Compound  Space group  Functional  Remark  Result
Nb2PdS6  C2/m  r2SCAN + spin-orbit coupling  The undoped crystal's own electrons and holes change the coefficient by 10 μV/K or more up to 10²⁰ per cm³ at 300 K, up to 10²⁰ at 600 K and up to 10²¹ at 900 K, and the second set's often at heavier doping and lower temperature too. Those values, of which some even have their sign reversed, hang on the overlap, and on giving electrons and holes the same relaxation time. r2SCAN can close a real gap. HSE06 gives these bands a gap of 0.01 eV  electrical conductivity divided by relaxation time (undoped, third-best conducting axis, 300 K) 1.1 ×10¹⁸ per Ω m s; electrical conductivity divided by relaxation time (undoped, third-best conducting axis, 600 K) 1.3 ×10¹⁸ per Ω m s; electrical conductivity divided by relaxation time (undoped, third-best conducting axis, 900 K) 1.6 ×10¹⁸ per Ω m s
Mg2SnGeP4  I-4  r2SCAN + spin-orbit coupling  -  σ/τ (undoped, 900 K) 0.00011 ×10¹⁸ per Ω m s
Au1 Rh1 S2  R-3m  HSE06 + spin-orbit coupling  -  σ/τ (undoped, 900 K) 0.0015 ×10¹⁸ per Ω m s
CaRhF5  C2/c  r2SCAN + spin-orbit coupling  The undoped crystal's own electrons and holes change the coefficient by 10 μV/K or more up to 10¹⁹ per cm³ at 900 K, and the second set's often at heavier doping and lower temperature too. Those values, of which some even have their sign reversed, hang on the gap, and on giving electrons and holes the same relaxation time. r2SCAN usually makes a gap too narrow. HSE06 gives these bands a gap of 3.11 eV; The holes are so heavy that they may hop rather than move in bands, which the calculation assumes  σ/τ (undoped, 600 K) 0.00013 ×10¹⁸ per Ω m s; σ/τ (undoped, 900 K) 0.012 ×10¹⁸ per Ω m s
SrPtO3  Cmcm  r2SCAN + spin-orbit coupling  The undoped crystal's own electrons and holes change the coefficient by 10 μV/K or more up to 10¹⁸ per cm³ at 900 K, and the second set's often at heavier doping and lower temperature too. Those values hang on the gap, and on giving electrons and holes the same relaxation time. r2SCAN usually makes a gap too narrow. HSE06 gives these bands a gap of 2.86 eV  intrinsic electrical conductivity in the a direction divided by the relaxation time at 900 K 0.0043 ×10¹⁸ per Ω m s; σb/τ (undoped, 900 K) 0.0027 ×10¹⁸ per Ω m s; undoped conductivity σ along lattice vector c divided by scattering time τ at 900 K 0.0052 ×10¹⁸ per Ω m s
β-BaZn2As2  I4/mmm  r2SCAN + spin-orbit coupling  The undoped crystal's own electrons and holes change the coefficient by 10 μV/K or more up to 10¹⁹ per cm³ at 300 K, up to 10²⁰ at 600 K and up to 10²⁰ at 900 K, and the second set's often at heavier doping and lower temperature too. Those values, of which some even have their sign reversed, hang on the overlap, and on giving electrons and holes the same relaxation time. r2SCAN can close a real gap. HSE06 gives these bands a gap of 0.27 eV  σ/τ (undoped, 300 K) 1.0 ×10¹⁸ per Ω m s; σ/τ (undoped, 600 K) 2.5 ×10¹⁸ per Ω m s; σ/τ (undoped, 900 K) 4.5 ×10¹⁸ per Ω m s
chalcopyrite InGaAs2  -  HSE06 + spin-orbit coupling  -  intrinsic electrical conductivity in the a direction divided by the relaxation time at 600 K 0.0012 ×10¹⁸ per Ω m s; intrinsic electrical conductivity in the a direction divided by the relaxation time at 900 K 0.031 ×10¹⁸ per Ω m s; undoped conductivity σ along lattice vector c divided by scattering time τ at 600 K 0.0012 ×10¹⁸ per Ω m s; undoped conductivity σ along lattice vector c divided by scattering time τ at 900 K 0.031 ×10¹⁸ per Ω m s
Cu2InBSe4  I-4  HSE06 + spin-orbit coupling  -  intrinsic electrical conductivity in the a direction divided by the relaxation time at 900 K 0.00023 ×10¹⁸ per Ω m s; undoped conductivity σ along lattice vector c divided by scattering time τ at 900 K 0.00020 ×10¹⁸ per Ω m s
P1 Ru1 Sb1  Pmn21  r2SCAN + spin-orbit coupling  The undoped crystal's own electrons and holes change the coefficient by 10 μV/K or more up to 10¹⁸ per cm³ at 300 K, up to 10²⁰ at 600 K and up to 10²⁰ at 900 K, and the second set's often at heavier doping and lower temperature too. Those values hang on the gap, and on giving electrons and holes the same relaxation time. r2SCAN usually makes a gap too narrow. HSE06 gives these bands a gap of 0.61 eV  σ/τ (undoped, 300 K) 0.030 ×10¹⁸ per Ω m s; σ/τ (undoped, 600 K) 0.78 ×10¹⁸ per Ω m s; σ/τ (undoped, 900 K) 3.1 ×10¹⁸ per Ω m s
MgHfPt2Sb2  I-42d  r2SCAN + spin-orbit coupling  The undoped crystal's own electrons and holes change the coefficient by 10 μV/K or more up to 10¹⁹ per cm³ at 300 K, up to 10¹⁹ at 600 K and up to 10²⁰ at 900 K, and the second set's often at heavier doping and lower temperature too. Those values hang on the gap, and on giving electrons and holes the same relaxation time. HSE06 gives these bands a gap of 0.07 eV  σ/τ (undoped, 300 K) 0.33 ×10¹⁸ per Ω m s; σ/τ (undoped, 600 K) 1.1 ×10¹⁸ per Ω m s; σ/τ (undoped, 900 K) 2.4 ×10¹⁸ per Ω m s
O1 P1 Sb1 Sr4  I4mm  HSE06 + spin-orbit coupling  -  σ/τ (undoped, 900 K) 0.00019 ×10¹⁸ per Ω m s
4H-ZnSe  P63mc  r2SCAN + spin-orbit coupling  -  σ/τ (undoped, 900 K) 7.2e-05 ×10¹⁸ per Ω m s
As3 Sr1  C2/m  r2SCAN + spin-orbit coupling  The undoped crystal's own electrons and holes change the coefficient by 10 μV/K or more up to 10²⁰ per cm³ at 300 K, up to 10²⁰ at 600 K and up to 10²⁰ at 900 K, and the second set's often at heavier doping and lower temperature too. Those values, of which some even have their sign reversed, hang on the overlap, and on giving electrons and holes the same relaxation time. r2SCAN can close a real gap  electrical conductivity divided by relaxation time (undoped, third-best conducting axis, 300 K) 6.1 ×10¹⁸ per Ω m s; electrical conductivity divided by relaxation time (undoped, third-best conducting axis, 600 K) 7.9 ×10¹⁸ per Ω m s; electrical conductivity divided by relaxation time (undoped, third-best conducting axis, 900 K) 10 ×10¹⁸ per Ω m s
Al1 Cu1 S1 Te1  I212121  HSE06 + spin-orbit coupling  -  σ/τ (undoped, 900 K) 0.00018 ×10¹⁸ per Ω m s
As4 Mg1  P41212  r2SCAN + spin-orbit coupling  The undoped crystal's own electrons and holes change the coefficient by 10 μV/K or more up to 10¹⁸ per cm³ at 900 K, and the second set's often at heavier doping and lower temperature too. Those values hang on the gap, and on giving electrons and holes the same relaxation time. r2SCAN usually makes a gap too narrow. HSE06 gives these bands a gap of 1.45 eV  σ/τ (undoped, 600 K) 0.00015 ×10¹⁸ per Ω m s; σ/τ (undoped, 900 K) 0.011 ×10¹⁸ per Ω m s
chalcopyrite ZnSiSb2  -  HSE06 + spin-orbit coupling  -  σ/τ (undoped, 600 K) 0.00032 ×10¹⁸ per Ω m s; σ/τ (undoped, 900 K) 0.018 ×10¹⁸ per Ω m s